Computed values

EuKSe₄V in P2₁/m, #11 by r²SCAN+rVV10 => electric field gradient (EFG) V_zz at potassium nuclei 0.49 ×10²¹ V/m², potassium electric field gradient (EFG) asymmetry parameter 0.74, modulus of the potassium nuclear quadrupole coupling e²Qq/h 0.717 MHz, highest zero-field quadrupole resonance frequency of the K nuclei 0.390 MHz, electric field gradient (EFG) V_zz at europium nuclei 7.32 ×10²¹ V/m², europium electric field gradient (EFG) asymmetry parameter 0.70